crystal & symmetry & method & net magnetic moment [μB per formula unit] \\
\hline
MnRhPtNi & Pmmm & PBEsol & 3.83 \\
TiMo2AlC2 & P63/mmc & r2SCAN & 0.00 \\